With r2SCAN, we obtain for orthorhombic YRh3Si2 (Imma, #74) an average QTAIM atomic volume of Y of 15.1 Å^3, an average QTAIM atomic volume of Rh of 18.7 Å^3 and an average QTAIM atomic volume of Si of 11.6 Å^3. With r2SCAN+U, we obtain for tetragonal Li2CaMoF8 (I-4, #82) a minimum Li–F interatomic distance of 1.93 Å, a minimum Mo–F interatomic distance of 2.06 Å and a minimum Ca–F interatomic distance of 2.30 Å. With HSE06, we obtain for orthorhombic K2Zn2Be2Si3O11 (Imma, #74) an ε_inf of 2.62, a n of 1.62, a birefringence of 0.014, a normal-incidence reflectance below the band gap of 0.056 and an α_el of 20.3 Å³ per formula unit. Calculations on trigonal PbVTeO6 (P-31c, #163) with r2SCAN yield an asymptotic Curie temperature of -39 K.